[r²SCAN+rVV10 shifted to the HSE06 gap] C₆H₁₃ClN₂ (#36): refractive index at long wavelengths = 1.64, electronic permittivity = 2.70, refractive index at 589 nm = 1.66, birefringence at long wavelengths = 0.019, birefringence at 589 nm = 0.021, Abbe number = 61
[r²SCAN] Mn₃Nb₂Ta (#123), (100) slab, terminated by half a layer of Mn, with TaNb₂ beneath: tensile surface stress averaged over directions = 2.8 N/m
[r²SCAN] YIr2Ga5 (Immm): plasma frequency = 4.50 eV, rms Fermi velocity = 5.87 ×10⁵ m/s, resistivity times mean free path = 15.9 ×10⁻¹⁶ Ω m², lowest plasma frequency = 4.05 eV, highest plasma frequency = 4.99 eV, resistivity times mean free path along best axis = 13.1 ×10⁻¹⁶ Ω m²
[HSE] BiEu₃Na₃Sb₂ (#189): theoretical band gap = 0.80 eV
[r²SCAN] Ba₃CaO₉Pa₂ (#164): formation energy = -3.53 eV/atom
[r²SCAN with HSE06 band edges] CaMg₃N₄Si (#88), v_Si (remark: further charges may be stable): transition level above valence band (+1/-1) = 2.07 eV, transition level below conduction band (+1/-1) = 1.64 eV, transition level above valence band (-3/-4) = 2.61 eV, transition level below conduction band (-3/-4) = 1.10 eV
[rVV10] Nb₂PtS₈Sn (#6): density of states within about 0.4 eV of the Fermi level = 0.357 states/eV per atom, shear modulus (Hill average) = 26.21 GPa, Young's modulus (Hill average) = 65.47 GPa, Poisson's ratio (Hill average) = 0.249
[HSE] ClO₃SeSm (#62), Ce_Sm (remark: 4f levels left out): transition level above valence band (+1/0) = 1.65 eV, transition level below conduction band (+1/0) = 4.39 eV, transition level above valence band (0/-2) = 4.81 eV, transition level below conduction band (0/-2) = 1.23 eV, transition level above valence band (-2/-3) = 5.56 eV, transition level below conduction band (-2/-3) = 0.48 eV
[r²SCAN+rVV10] HgI₈Li₆ (#225): mean Bader basin volume (Li) = 4.2 Å³, mean Bader basin volume (Hg) = 22.4 Å³, mean Bader basin volume (I) = 47.6 Å³
[r²SCAN+rVV10] Cu₂Ga₂Se₅Ta (#2): formation energy = -0.56 eV/atom
[HSE] LiPbHoSe3 (Pnma) (remark: 4f levels left out): theoretical band gap = 2.57 eV
[r²SCAN+rVV10] Cl₆InNpTl (#102): distance to the next valence band of its spin = 0.25 eV